Crystal, Functional, Unit cell volume [Å³], Number of formula units Z
ω-RhCu2Al7, DFT-r2SCAN, 599.2, 4